{"compound": "ZrTiSn₂S₈", "space_group": "C2/m", "method": "PET-OMAD-S (machine-learned potential)", "unit cell volume [Å³]": 527.6, "number of formula units Z": 2, "volume per atom [Å³]": 21.98}
{"compound": "Ga2S2Se", "space_group": "Imm2", "method": "r2SCAN", "unit cell volume [Å³]": 228.8, "number of atoms in the cell": 10}
{"compound": "OsSe₂", "space_group": "Pnnm", "method": "PBE", "unit cell volume (6 atoms) [Å³]": 113.0}
{"compound": "LaNi₃Si", "space_group": "P4mm", "method": "MACE-MPA-0 (machine-learned potential)", "unit cell volume (5 atoms) [Å³]": 79.97, "volume per atom [Å³]": 15.99}
{"compound": "AgAl₄", "space_group": "I4/m", "method": "PBEsol", "unit cell volume (10 atoms) [Å³]": 163.7}
{"compound": "BaPbTi₂O₆", "space_group": "Amm2", "method": "r2SCAN", "unit cell volume (Z = 2) [Å³]": 260.8}
{"compound": "BaZnGe", "space_group": "P6₃/mmc", "method": "r2SCAN", "unit cell volume (Z = 2) [Å³]": 165.8}
{"compound": "ZrTiS₄", "space_group": "P4̄m2", "method": "PET-OMat-S (machine-learned potential)", "unit cell volume [Å³]": 118.3, "number of formula units Z": 1, "volume per atom [Å³]": 19.72}
{"compound": "Cu4CrFeSn2S8", "space_group": "I-4m2", "method": "PBEsol", "unit cell volume (Z = 2) [Å³]": 620.6}
{"compound": "RbTlS5", "space_group": "Cm", "method": "r2SCAN+rVV10", "unit cell volume (14 atoms) [Å³]": 379.3}
{"compound": "Ni2Ag2In5Bi", "space_group": "P3m1", "method": "r2SCAN+rVV10", "unit cell volume (Z = 1) [Å³]": 207.4}
{"compound": "WP", "space_group": "P6̄m2", "method": "PBEsol", "unit cell volume [Å³]": 28.55, "number of formula units Z": 1}
{"compound": "Y2CuGe3", "space_group": "Fmmm", "method": "r2SCAN+rVV10", "unit cell volume (Z = 8) [Å³]": 942.2}
{"compound": "K₄ZrTe₄", "space_group": "P4₂/nmc", "method": "r2SCAN+rVV10", "unit cell volume [Å³]": 744.7, "number of atoms in the cell": 18}
{"compound": "FeNi₅", "space_group": "Pmmm", "method": "PBEsol", "unit cell volume [Å³]": 63.08, "number of atoms in the cell": 6}
{"compound": "FeNiB₂", "space_group": "Amm2", "method": "MACE-MPA-0 (machine-learned potential)", "unit cell volume [Å³]": 62.62, "number of formula units Z": 2, "volume per atom [Å³]": 7.828}
{"compound": "BaPtZn", "space_group": "P2₁3", "method": "r2SCAN", "unit cell volume (12 atoms) [Å³]": 323.4, "volume per atom [Å³]": 26.95}
{"compound": "YIr₄Ge₆", "space_group": "I4̄2m", "method": "PBEsol", "unit cell volume [Å³]": 386.7, "number of formula units Z": 2}
{"compound": "Ag₂InAlTe₄", "space_group": "I4̄", "method": "HSE06+D3", "unit cell volume [Å³]": 492.0, "number of formula units Z": 2}
{"compound": "Al₂V₃Mo₂", "space_group": "R3̄m", "method": "HSE06", "unit cell volume (hexagonal axes) [Å³]": 299.6, "number of atoms in the cell": 21}
{"compound": "HfBrCl", "space_group": "P21/m", "method": "r2SCAN+rVV10", "unit cell volume [Å³]": 140.1, "number of atoms in the cell": 6, "volume per atom [Å³]": 23.35}
{"compound": "HfV2SiC4", "space_group": "P3m1", "method": "r2SCAN+rVV10", "unit cell volume (Z = 1) [Å³]": 96.96}
{"compound": "SnPbCd2Br4I4", "space_group": "P-1", "method": "rVV10", "remark": "doubtful: it relaxed to a cell whose proportions differ from the given one's by over 8%", "unit cell volume [Å³]": 430.7, "number of formula units Z": 1}
{"compound": "BaBiSbSe₂", "space_group": "Pm", "method": "r2SCAN", "unit cell volume [Å³]": 2590, "number of formula units Z": 15}